Simulation summary

PET-OMat-S+D3(BJ) (machine-learned potential) gives C5H8Cl8Nb2O5 in P21/c, no. 14 a shear modulus (VRH average) of 5.15 GPa, a polycrystalline Young's modulus (Hill) of 12.87 GPa and a VRH Poisson's ratio of 0.249.
PET-OMat-S (machine-learned potential) predicts that CaCu2Pt3 in P6/mmm, no. 191 has a shear modulus (VRH average) of 61.94 GPa, a polycrystalline Young's modulus (Hill) of 161.0 GPa, an elastic modulus C11 of 222.4 GPa, an elastic modulus C12 of 97.86 GPa, an elastic modulus C13 of 79.95 GPa and an elastic modulus C33 of 246.1 GPa.
PET-OMat-S (machine-learned potential) predicts that C4Nb2TiW in P3m1, no. 156 (remark: doubtful: the cell is unstable against strain in DFT) has a shear modulus (VRH average) of 101.2 GPa, a polycrystalline Young's modulus (Hill) of 270.3 GPa, an elastic modulus C11 of 456.2 GPa, an elastic modulus C12 of 167.2 GPa, an elastic modulus C13 of 149.0 GPa and an elastic modulus C33 of 642.0 GPa.
PET-OMat-S (machine-learned potential) predicts that SnSi4C5 in Imm2 has a shear modulus (VRH average) of 152.5 GPa, a polycrystalline Young's modulus (Hill) of 358.7 GPa, a VRH Poisson's ratio of 0.176, a calculated Vickers hardness (empirical relation) of 23.03 GPa, a longitudinal sound velocity vl (polycrystalline) of 9.603 km s⁻¹ and a speed of sound (shear waves, polycrystal) of 6.021 km s⁻¹.
PBEsol gives Ag2PbS4Zn in I-4, no. 82 a shear modulus (VRH average) of 16.68 GPa, a polycrystalline Young's modulus (Hill) of 45.98 GPa, an elastic modulus C11 of 76.67 GPa, an elastic modulus C12 of 58.54 GPa, an elastic modulus C13 of 55.80 GPa and an elastic modulus C33 of 73.52 GPa.
PBEsol gives O3PbZr in R3c, no. 161 a shear modulus (VRH average) of 54.17 GPa, a polycrystalline Young's modulus (Hill) of 140.0 GPa, an elastic modulus C11 of 222.5 GPa, an elastic modulus C12 of 105.5 GPa, an elastic modulus C13 of 61.11 GPa and an elastic modulus C33 of 148.8 GPa.
PET-OMat-S (machine-learned potential) gives Cd4Se2SnTe3 in R-3m, no. 166 a shear modulus (VRH average) of 20.24 GPa, a polycrystalline Young's modulus (Hill) of 53.00 GPa, an elastic modulus C11 of 72.89 GPa, an elastic modulus C12 of 33.43 GPa, an elastic modulus C13 of 34.05 GPa and an elastic modulus C33 of 67.72 GPa.
PET-OMAD-S (machine-learned potential) gives ordered Sn0.25Ge0.375Si0.375 in Pm, no. 6 a shear modulus (VRH average) of 33.02 GPa, a polycrystalline Young's modulus (Hill) of 84.35 GPa, a VRH Poisson's ratio of 0.278, a calculated Vickers hardness (empirical relation) of 4.985 GPa, a longitudinal sound velocity vl (polycrystalline) of 4.811 km s⁻¹ and a speed of sound (shear waves, polycrystal) of 2.670 km s⁻¹.
r2SCAN gives HgCu2SiS2Se2 in Fmm2 a shear modulus (VRH average) of 27.05 GPa, a polycrystalline Young's modulus (Hill) of 72.01 GPa, a VRH Poisson's ratio of 0.331, a longitudinal sound velocity vl (polycrystalline) of 4.317 km s⁻¹ and a speed of sound (shear waves, polycrystal) of 2.169 km s⁻¹.
SevenNet-0 (machine-learned potential) predicts that CuFeO2 in C2/m, no. 12 (remark: doubtful) has a shear modulus (VRH average) of 34.18 GPa, a polycrystalline Young's modulus (Hill) of 94.50 GPa, a highest Gamma-point phonon wavenumber of the calculated cell of 541.5 cm^-1, a VRH Poisson's ratio of 0.382, a longitudinal sound velocity vl (polycrystalline) of 5.796 km s⁻¹ and a speed of sound (shear waves, polycrystal) of 2.529 km s⁻¹.
r2SCAN predicts that MoNi3 in Pm-3n, no. 223 has a shear modulus (VRH average) of 46.59 GPa, a polycrystalline Young's modulus (Hill) of 131.6 GPa, a total energy with respect to the Pmmn structure of 58.30 meV atom⁻¹ and a VRH Poisson's ratio of 0.412.
PBEsol predicts that ordered Ge0.5Sn0.5Pb2C2 in I-4, no. 82 has a shear modulus (VRH average) of 50.92 GPa, a polycrystalline Young's modulus (Hill) of 127.2 GPa, an elastic modulus C11 of 140.9 GPa, an elastic modulus C12 of 50.15 GPa, an elastic modulus C13 of 61.23 GPa and an elastic modulus C33 of 131.4 GPa.
PET-OMAD-S (machine-learned potential) predicts that As2Ba2Cd in Ibam, no. 72 has a shear modulus (VRH average) of 15.02 GPa, a polycrystalline Young's modulus (Hill) of 39.88 GPa, a VRH Poisson's ratio of 0.327, a longitudinal sound velocity vl (polycrystalline) of 3.229 km s⁻¹, a speed of sound (shear waves, polycrystal) of 1.636 km s⁻¹ and a Debye temperature derived from elastic moduli of 172.4 K.
PET-OMat-S (machine-learned potential) gives ordered Ba0.5Sr0.5Ga3Al0.5In0.5 in Imm2, no. 44 a shear modulus (VRH average) of 20.90 GPa, a polycrystalline Young's modulus (Hill) of 54.24 GPa, a highest Gamma-point phonon wavenumber of the calculated cell of 306.5 cm^-1, an energy of mixing ΔE_mix (reference states: BaSrGa6Al2 and BaSrGa6In2, both in space group P4mm) of -0.227 meV atom⁻¹, a VRH Poisson's ratio of 0.298 and a longitudinal sound velocity vl (polycrystalline) of 3.634 km s⁻¹.
MACE-MPA-0 (machine-learned potential) predicts that Au5Se in P-62m, no. 189 has a shear modulus (VRH average) of 9.13 GPa, a polycrystalline Young's modulus (Hill) of 26.68 GPa, an elastic modulus C11 of 126.0 GPa, an elastic modulus C12 of 111.7 GPa, an elastic modulus C13 of 110.0 GPa and an elastic modulus C33 of 136.9 GPa.
PET-OMat-S (machine-learned potential) predicts that Ga6MgSc in P4/mmm, no. 123 has a shear modulus (VRH average) of 17.62 GPa, a polycrystalline Young's modulus (Hill) of 47.93 GPa, an elastic modulus C11 of 85.11 GPa, an elastic modulus C12 of 45.71 GPa, an elastic modulus C13 of 40.85 GPa and an elastic modulus C33 of 88.42 GPa.